Calculated properties

Formula & Space group & System & Functional & Remark & Result \\
\hline
NbZnPt₂ & P4/mmm & - & r2SCAN & - & lowest optical phonon at the zone centre (negative if imaginary) 33.33 cm⁻¹ \\
SrRuIrSi₂ & I4̄m2 & - & r2SCAN & - & field gradient Vzz (Si) 2.96 ×10²¹ V/m²; field gradient's asymmetry (Si) 0.21 \\
NbSe₂Cl₂ & P1̄ & - & r2SCAN+rVV10 & - & elastic constant (C44) 6.1 GPa; elastic constant (C55) 9.6 GPa; elastic constant (C66) 47.0 GPa; elastic constant (C14) -0.5 GPa; elastic constant (C15) -2.0 GPa; elastic constant (C16) 0.7 GPa \\
ZrSiS & P4/nmm & - & PBEsol & - & shear modulus (Hill average) 91.34 GPa; Young's modulus (Hill average) 224.7 GPa; elastic constant C11 260.3 GPa; elastic constant C12 90.63 GPa; elastic constant C13 83.00 GPa; elastic constant C33 219.0 GPa \\
B2 ScAu & - & (110) facet, t_film = 4.7 Å & r2SCAN+SOC & doubtful: it includes the strain energy of another functional's geometry & surface energy 1.2 J/m2 \\
Sr₂Mg₁₇ & P6₃/mmc & 600 K & r2SCAN & - & median free path (heat carriers) 13 nm; median speed (heat carriers) 3.1 km/s; median lifetime (heat carriers) 3.7 ps \\
Cs2HfCl4Br2 & I4/mmm & - & PBEsol & doubtful & hole mass (harmonic mean over directions) 1.421 m_e \\
Tl2CuAuI6 & I4/mmm & - & HSE06 & doubtful: two programs disagree under PBEsol & calculated band gap 1.1 eV \\
LaCoNiAs2 & P4/nmm & - & r2SCAN & - & phonon energy below which half of the resistivity at 77 K lies 9.2 meV \\
melt-quenched amorphous B₀.₆₅Al₀.₁₉Si₀.₁Mg₀.₀₆O₁.₅₂ & - & - & r2SCAN+rVV10 & a learned potential made the glass & mean Born charge (Al) 2.73 e; mean Born charge (B) 2.18 e; mean Born charge (Mg) 2.04 e; mean Born charge (O) -1.56 e; mean Born charge (Si) 3.18 e \\
Al₇BN₈ & Cm & interstitial P (Pᵢ) & HSE06 & - & transition level above valence band (+1/0) 3.04 eV; transition level below conduction band (+1/0) 2.02 eV; transition level above valence band (0/-1) 3.16 eV; transition level below conduction band (0/-1) 1.90 eV; transition level above valence band (-1/-3) 4.10 eV \\
zircon-type ZrSiO₄ & - & interstitial H (Hᵢ) & r2SCAN & - & metastable transition level above valence band (+1/0) 5.03 eV; metastable transition level above valence band (0/-1) 2.67 eV \\
ZnIn2SnN4 & I-4 & - & PBEsol & - & lowest optical phonon at the zone centre (negative if imaginary) 124.0 cm⁻¹; lattice thermal conductivity across the c axis at 300 K 49.11 W/(m K) \\
C₁₄H₁₂Fe₂N₂O₆ & P2₁/c & - & r2SCAN+rVV10 & - & electron mass (at 14° from the normal to the ab plane) 3.2 m_e; electron mass (at 14° from a) 13 m_e \\
Pm-3m VRh3(110) on P-3m1 SrMg2As2(0001) & - & - & r2SCAN+rVV10 & this method failed a lab check: work of separation & work of separation 2.67 J/m² \\
IrIn₂ & Fm3̄m & (110) facet, t_film = 11.2 Å & v2-sregTM & doubtful & density of states within about 0.2 eV of the Fermi level 0.460 states/eV per atom \\